{"formula": "ZnPd₃Sr₃", "sg": "No. 63", "case": "(001)-oriented surface, top layer Sr, then Pd", "xc": "r2SCAN meta-GGA", "E_vac − E_F [eV]": 2.56}
{"formula": "Pd4AuCu", "sg": "P4/mmm", "case": "(101) surface, 10.7 Å film", "xc": "HSE06 hybrid DFT", "calculated E_g [eV]": 0.00}
{"formula": "InGd₃N", "sg": "No. 221", "xc": "r2SCAN meta-GGA", "logarithmic volume derivative of the magnetic moment": 0.11, "incompressibility K [GPa]": 85.5}
{"formula": "Nb2Co2Ga", "sg": "Immm", "xc": "r2SCAN meta-GGA", "mean atoms-in-molecules (AIM) charge on Nb [e]": 1.05, "mean atoms-in-molecules (AIM) charge on Co [e]": -0.95, "mean atoms-in-molecules (AIM) charge on Ga [e]": -0.19}